r²SCAN+rVV10 gives InPu2Te6Tl3 (space group C2/m) an electric field gradient Vzz at In of 3.92 ×10²¹ V/m², an electric field gradient asymmetry η at the indium nucleus of 0.25, a magnitude of the In quadrupole coupling constant of 73.3 MHz and a highest In NQR frequency of 12.1 MHz.
r²SCAN+rVV10 gives Bi2Cs2PuS6 (space group C2/m) an electric field gradient Vzz at Cs of -12.5 ×10²¹ V/m², an electric field gradient asymmetry η at the cesium nucleus of 0.15, a magnitude of the Cs quadrupole coupling constant of 1.04 MHz, a highest Cs NQR frequency of 0.222 MHz, an electric field gradient Vzz at Bi of -3.78 ×10²¹ V/m² and an electric field gradient asymmetry η at the bismuth nucleus of 0.60.
r²SCAN predicts that HgBeS2 (space group Pmn21) has an electric field gradient Vzz at Be of -0.13 ×10²¹ V/m², an electric field gradient asymmetry η at the beryllium nucleus of 0.29, a magnitude of the Be quadrupole coupling constant of 0.166 MHz and a highest Be NQR frequency of 0.084 MHz.
r²SCAN predicts that CoGa4Sr (space group Pmma) has an electric field gradient Vzz at Sr of -3.40 ×10²¹ V/m², an electric field gradient asymmetry η at the strontium nucleus of 0.80, a magnitude of the Sr quadrupole coupling constant of 25.1 MHz, a highest Sr NQR frequency of 3.96 MHz, an electric field gradient Vzz at Co of -0.75 ×10²¹ V/m² and an electric field gradient asymmetry η at the cobalt nucleus of 0.38.
r²SCAN+U gives Ac4Co3FeO12 (space group P-1) an electric field gradient Vzz at Fe of 2.15 ×10²¹ V/m² and an electric field gradient asymmetry η at the iron nucleus of 0.11.
r²SCAN predicts that B2CeNiRu2 (space group Cmmm) has an electric field gradient Vzz at Ni of -0.40 ×10²¹ V/m², an electric field gradient asymmetry η at the nickel nucleus of 0.65, a magnitude of the Ni quadrupole coupling constant of 1.55 MHz, a highest Ni NQR frequency of 0.829 MHz, an electric field gradient Vzz at Ru of 6.99 ×10²¹ V/m² and an electric field gradient asymmetry η at the ruthenium nucleus of 0.82.
r²SCAN gives F6PtRbTl (space group P312) an electric field gradient Vzz at F of 21.0 ×10²¹ V/m² and an electric field gradient asymmetry η at the fluorine nucleus of 0.08.
r²SCAN predicts that GaLiO8S2 (space group C2/m) has an electric field gradient Vzz at Li of -0.191 ×10²¹ V/m², an electric field gradient asymmetry η at the lithium nucleus of 0.11, a magnitude of the Li quadrupole coupling constant of 0.185 MHz, a highest Li NQR frequency of 0.093 MHz, an electric field gradient Vzz at Ga of -3.07 ×10²¹ V/m² and an electric field gradient asymmetry η at the gallium nucleus of 0.43.
r²SCAN gives BiInO6Pt (space group P4_2nm) an electric field gradient Vzz at Bi of 13.7 ×10²¹ V/m², an electric field gradient asymmetry η at the bismuth nucleus of 0.71, a magnitude of the Bi quadrupole coupling constant of 140 MHz, a highest Bi NQR frequency of 22.3 MHz, an electric field gradient Vzz at In of 6.36 ×10²¹ V/m² and an electric field gradient asymmetry η at the indium nucleus of 0.74.
r²SCAN+rVV10 predicts that K3S8TiY3 (space group R-3m) has an electric field gradient Vzz at K of -2.29 ×10²¹ V/m², an electric field gradient asymmetry η at the potassium nucleus of 0.09, a magnitude of the K quadrupole coupling constant of 3.34 MHz, a highest K NQR frequency of 1.67 MHz, an electric field gradient Vzz at Y of 3.40 ×10²¹ V/m² and an electric field gradient asymmetry η at the yttrium nucleus of 0.11.
r²SCAN predicts that Al3FeY (space group Pnma) has an electric field gradient Vzz at Y of 6.16 ×10²¹ V/m², an electric field gradient asymmetry η at the yttrium nucleus of 0.74, an electric field gradient Vzz at Fe of 2.23 ×10²¹ V/m² and an electric field gradient asymmetry η at the iron nucleus of 0.71.
r²SCAN predicts that TiCu3Zn (space group Cmcm) has an electric field gradient Vzz at Ti of 0.58 ×10²¹ V/m², an electric field gradient asymmetry η at the titanium nucleus of 0.30, a magnitude of the Ti quadrupole coupling constant of 3.47 MHz, a highest Ti NQR frequency of 0.736 MHz, an electric field gradient Vzz at Zn of 1.06 ×10²¹ V/m² and an electric field gradient asymmetry η at the zinc nucleus of 0.35.
r²SCAN predicts that InLa5Si2 (space group I4/mcm) has an electric field gradient Vzz at Si of 2.96 ×10²¹ V/m² and an electric field gradient asymmetry η at the silicon nucleus of 0.13.
r²SCAN gives Al12NiSc4 (space group Im-3m) an electric field gradient Vzz at Sc of 2.26 ×10²¹ V/m², an electric field gradient asymmetry η at the scandium nucleus of 0.00, a magnitude of the Sc quadrupole coupling constant of 12.0 MHz, a highest Sc NQR frequency of 2.57 MHz and an electric field gradient Vzz at Ni of 0.00 ×10²¹ V/m².
r²SCAN predicts that CoNi (space group P-3m1) has an electric field gradient Vzz at Co of 1.11 ×10²¹ V/m², an electric field gradient asymmetry η at the cobalt nucleus of 0.00, a magnitude of the Co quadrupole coupling constant of 11.3 MHz, a highest Co NQR frequency of 2.41 MHz, an electric field gradient Vzz at Ni of 0.08 ×10²¹ V/m² and an electric field gradient asymmetry η at the nickel nucleus of 0.00.
r²SCAN+rVV10 predicts that C19H8AuCl10Tl (space group P-1) has an electric field gradient Vzz at Tl of -27.1 ×10²¹ V/m² and an electric field gradient asymmetry η at the thallium nucleus of 0.05.